Computed values

Within r2SCAN, Zn5IrPd10 in Immm, #71 is found to have a unit-cell volume of 462.6 Å³, a number of formula units Z of 2 and a volume per atom of 14.45 Å³. Within PBE, HfSn3Se8 in P1 is found to have a volume of the unit cell (Z = 1) of 320.0 Å³. Within r2SCAN, Ni2AgSb in Fm-3m is found to have a unit cell volume (Z = 4) of 231.5 Å³. Within LDA, SrPbF4 in R-3m is found to have a volume of the conventional unit cell (hexagonal axes, Z = 3) of 283.0 Å³ and a volume per atom of 15.72 Å³. Within HSE06, GaAlBP3 in Imm2 is found to have a volume of the conventional unit cell (Z = 2) of 206.6 Å³. Within MACE-MPA-0 (machine-learned potential), Mg2CdHgZn4Te8 in Amm2, #38 is found to have a volume of the conventional unit cell of 1047 Å³ and a number of formula units Z of 2. Within vdW-DF-cx, AgCuAl2O4 in P-6m2, #187 is found to have a unit cell volume of 85.32 Å³, a number of formula units Z of 1 and a volume per atom of 10.66 Å³. Within PET-OMAD-S (machine-learned potential), La3Zn2Ga in Cmmm, #65 (remark: doubtful: it relaxed to a cell whose proportions differ from the given one's by over 8%) is found to have a unit cell volume (Z = 2) of 298.2 Å³. In2Ga3As3Bi2 in R3m, #160 was studied in PBEsol, where its volume of the conventional unit cell (hexagonal axes, 30 atoms) equals 851.4 Å³. Within r2SCAN, Mn3As2 in Cmc21, #36 is found to have a unit cell volume of 686.0 Å³ and a number of atoms in the cell of 40. Mn2Fe4CdPb in R-3m, #166 was studied in PBE, where its unit-cell volume (hexagonal axes, Z = 3) equals 346.0 Å³. Sr4Te2BrCl3 in Cm was studied in r2SCAN+rVV10, where its volume of the unit cell equals 648.6 Å³ and its number of atoms in the cell equals 20. Rb3Nb2S11 in P21/c was studied in HSEsol, where its cell volume (Z = 4) equals 1747 Å³. Co5NiIn6 in Cmmm, #65 was studied in PBEsol, where its unit cell volume (Z = 2) equals 351.2 Å³ and its volume per atom equals 14.63 Å³. Ba5Ga6O14 in Cmc21, #36 was studied in r2SCAN, where its conventional cell volume (Z = 4) equals 1621 Å³. ordered Si0.75Sn0.25 in Fm-3m, #225 was studied in PBE, where its unit-cell volume equals 292.9 Å³ and its number of atoms in the cell equals 16. Fe3CoPt2 in P2/m was studied in EAM (force field), where its conventional cell volume equals 73.43 Å³, its number of atoms in the cell equals 6 and its volume per atom equals 12.24 Å³. CrReMn2H2 in C2/m was studied in PBE, where its unit-cell volume (24 atoms) equals 208.8 Å³. AgAlO2 in R3m was studied in PBE, where its unit cell volume (hexagonal axes) equals 133.7 Å³ and its number of atoms in the cell equals 12. Within r2SCAN+rVV10, C11H9F2NO2 in P-1, #2 is found to have a cell volume V of 463.5 Å³, a number of atoms in the cell of 50 and a volume per atom of 9.270 Å³. alpha-NiS in P63/mmc, #194 was studied in r2SCAN, where its unit cell volume (Z = 2) equals 56.36 Å³. TlF3 in Pnma, #62 was studied in r2SCAN, where its volume of the unit cell (Z = 4) equals 199.9 Å³ and its volume per atom equals 12.50 Å³. HfZr2SiO8 in C222, #21 was studied in PBEsol, where its conventional cell volume (Z = 2) equals 302.4 Å³ and its volume per atom equals 12.60 Å³. KBaBiSnO6 in F-43m, #216 was studied in r2SCAN, where its volume of the unit cell equals 574.0 Å³ and its number of atoms in the cell equals 40.